DFT results

Within r2SCAN+U and HSE06, La$_{2}$CrSbO$_{7}$ (space group Imma, No. 74) is found to have a highest polar longitudinal frequency of 700 cm-1. Within r2SCAN, monoclinic LaTaO$_{4}$ (space group P2$_{1}$/c, No. 14) is found to have a highest polar longitudinal frequency of 839 cm-1. Within r2SCAN, Al$_{6}$Ge$_{5}$ (space group R$\bar{3}$c, No. 167) is found to have a highest polar longitudinal frequency of 348 cm-1. Within r2SCAN and r2SCAN+rVV10, ordered CdSe$_{0.8}$S$_{0.2}$ (space group P3m1, No. 156) is found to have a highest polar longitudinal frequency of 290 cm-1.